AgNCO (Pm) by HSE06 -> computed Eg (direct) 2.950 eV, median ħω of optical transitions 6.710 eV
PdMoTi₆ (I4/mmm) by r2SCAN -> abs. cross section per particle volume (small sphere in water, 400–700 nm) 12 μm²/μm³, abs. cross section per particle volume (small sphere in water, 700–1350 nm) 4.5 μm²/μm³
Ag(100) on LiF(100), fit 2 by r2SCAN+rVV10 -> minimum distance across the interface d_min 2.84 Å, interface dipole Δ 0.803 eV
Gd₃SbO₃ (C2/m) by r2SCAN -> nearest-neighbour Gd–O distance 2.23 Å, nearest-neighbour Gd–Sb distance 3.20 Å
CuAlS2 (Pm), at 0.5 GPa by rVV10 -> lowest zone-centre optic mode frequency (negative when imaginary) 55.21 cm-1
VZnMg₁₄O₁₆ (P4/mmm) by r2SCAN+U -> V/N 9.4 A^3/atom
LaZnGa2 (Pnma) by r2SCAN -> mean La Bader volume 23.5 Å3, mean Zn Bader volume 18.2 Å3, mean Ga Bader volume 21.7 Å3
B1 TaC by r2SCAN -> Ta 5d electron count per atom (filled states) 3.7, C 2p electron count per atom (filled states) 3.4, C 2p-band center vs. EF (occupied states) -5.06 eV
C₂₂H₂₈MnN₄O₆ (P-1) by r2SCAN+rVV10 -> energy above the ground-state hull 139 meV per atom, atomization energy per atom 4.83 eV per atom, volumetric mass density 1.57 g/cc
Ag8CuNi (Cmmm), +1.5% biaxial strain in the (001) plane by r2SCAN -> DOS within ~0.2 eV of EF 0.294 states/eV per atom, strain energy per atom 2.088 meV per atom, ⟨σ∥⟩ (tension positive) 1.336 GPa
Tl2CdSnS4 (I-42m) by r2SCAN+rVV10 -> Tl-projected mean phonon frequency 42 cm-1, Cd-projected mean phonon frequency 93 cm-1, Sn-projected mean phonon frequency 143 cm-1, S-projected mean phonon frequency 213 cm-1
Y4Co4Ga (C2/m) by r2SCAN -> Y 4d PDOS at EF (states/eV/Y atom) 0.57, Co 3d PDOS at EF (states/eV/Co atom) 0.42, Ga 4s PDOS at EF (states/eV/Ga atom) 0.017, Ga 4p PDOS at EF (states/eV/Ga atom) 0.43